Simulation summary

thorium cobalt antimonide Th4Co3Sb8 in P-42m by r2SCAN+rVV10 => rigidity modulus 51 GPa, tensile modulus 130 GPa
intermetallic TiNb6Rh2 in C2/m by DFT-r2SCAN => rigidity modulus 68.8 GPa, tensile modulus 185 GPa, Poisson's ratio ν 0.34, ρ_calc 8.90 g cm⁻³, K 194 GPa, universal elastic anisotropy (AU) 0.15
Sc3FeRh4 in P4/mmm by DFT-r2SCAN => rigidity modulus 68.2 GPa, tensile modulus 179 GPa, Poisson's ratio ν 0.31, ρ_calc 7.94 g cm⁻³, K 159 GPa, universal elastic anisotropy (AU) 0.01
intermetallic Zr6TiBi2 in P-62m by DFT-r2SCAN => rigidity modulus 46.1 GPa, tensile modulus 119 GPa, Poisson's ratio ν 0.30, ρ_calc 8.05 g cm⁻³, K 95.7 GPa, universal elastic anisotropy (AU) 0.49
magnesium aluminum tin nitride MgAl3SnN5 in P21 by DFT-r2SCAN => rigidity modulus 99 GPa, tensile modulus 250 GPa
sodium strontium tantalum oxide Na3SrTaO5 in P-1 by DFT-r2SCAN => rigidity modulus 44 GPa, tensile modulus 110 GPa
intermetallic Sc2RuRh in Fm-3m by r2SCAN+rVV10 => rigidity modulus 70 GPa, tensile modulus 183 GPa
As2TeSe2 in P21/c by DFT-r2SCAN => rigidity modulus 10 GPa, tensile modulus 24 GPa
vanadium oxide V2O5 in P21/c by r2SCAN+rVV10 => rigidity modulus 13.2 GPa, tensile modulus 33.1 GPa, Poisson's ratio ν 0.25, ρ_calc 3.08 g cm⁻³, K 17.7 GPa, universal elastic anisotropy (AU) 2.6; vs expt.: V2O5 (Pmmn): density 3.35 g/cm³ (298 K), bulk modulus 50 GPa
intermetallic Ti4CuAu3 in P4/nmm by DFT-r2SCAN => rigidity modulus 68 GPa, tensile modulus 177 GPa
β-KSiH3 by DFT-r2SCAN => rigidity modulus 10 GPa, tensile modulus 23 GPa
intermetallic Mg3RhAg2 in P4/mmm by DFT-r2SCAN => rigidity modulus 41.6 GPa, tensile modulus 107 GPa, Poisson's ratio ν 0.29, ρ_calc 6.41 g cm⁻³, K 82.4 GPa, universal elastic anisotropy (AU) 1.1
TaV3O10 in P4 by DFT-r2SCAN => rigidity modulus 45 GPa, tensile modulus 101 GPa
ordered Hg0.2Cd0.8O in I4/m by DFT-r2SCAN => rigidity modulus 43.4 GPa, tensile modulus 119 GPa, Poisson's ratio ν 0.36, ρ_calc 9.12 g cm⁻³, K 145 GPa, universal elastic anisotropy (AU) 0.02
Cs2Pt(IO3)6 in R-3 by DFT-r2SCAN => rigidity modulus 18.4 GPa, tensile modulus 44.8 GPa, Poisson's ratio ν 0.22, ρ_calc 5.43 g cm⁻³, K 26.1 GPa, universal elastic anisotropy (AU) 0.39
barium platinum phosphide Ba2PtP2 in C2/m by r2SCAN+rVV10 => rigidity modulus 32.8 GPa, tensile modulus 83.7 GPa, Poisson's ratio ν 0.27, ρ_calc 6.69 g cm⁻³, K 61.6 GPa, universal elastic anisotropy (AU) 0.18